First-principles data

Task: estimate the PET-OMat-S (machine-learned potential) result for Cd5MgS5Se (space group P31m, #157).
Answer: conventional cell volume 314.8 Å³, number of atoms in the cell 12 and volume per atom 26.23 Å³